Computed values

Ga2B4As3Sb3 (No. 156), neutral As on the B site (site 2 of 4), 36-atom host supercell, chemical potentials taken from the elemental phases by r2SCAN => formation energy E_f 2.2 eV
Al2Sn4O11 (No. 2) by r2SCAN+rVV10 => direction-averaged CLTE at 300 K (full QHA with r2SCAN) 2.7 ×10⁻⁶ K⁻¹, r²SCAN fraction of the positive part of CTE(300 K) compensated by modes with γ_i < 0 17 %
Zr3Ga5 (No. 63) by r2SCAN => plasma frequency ω_p 3.13 eV, rms electron group velocity at E_F 4.34 ×10⁵ m/s, resistivity–mean free path product (ρλ) 23.4 ×10⁻¹⁶ Ω m², minimum plasma frequency 2.78 eV, ω_p,max 3.55 eV, resistivity–mean free path product along the best axis 20.1 ×10⁻¹⁶ Ω m²
Aurivillius-phase SrBi2Ta2O9 (No. 36), Pb atom occupying a Bi lattice site, in the growth regime where the defect forms most readily by r2SCAN with HSE06 band edges (remark: further charges may be stable) => energy of formation for net charge -1 with the electron chemical potential at the VBM 2.26 eV
CsK2P2 (C2/m) by r2SCAN+rVV10 => volume per atom 31 Å³ per atom
Sr4P2Se (No. 227) by r2SCAN+rVV10 => bulk elastic modulus 35 GPa
Ba2NiO4 (0 0 1) surface (No. 139), 19.3 Å slab by WC => density of states within about 0.2 eV of the Fermi energy 1.095 states/eV per atom
Hg2Mg3S2Te3 (No. 160) by PET-OMat-S (machine-learned potential) => wavenumber of the lowest-lying optical phonon at the Brillouin zone centre (negative if imaginary) 14.42 cm⁻¹